Bi5 In2 O12 (space group C2/m, monoclinic)
functional: G₀W₀@r2SCAN
G0W0 band narrowing at the Fermi level (r2SCAN starting point): -11 %
occupied quasiparticle bandwidth from one-shot GW on r2SCAN: 6.15 eV
quasiparticle renormalization factor Z at E_F from G₀W₀ on top of r²SCAN: 0.59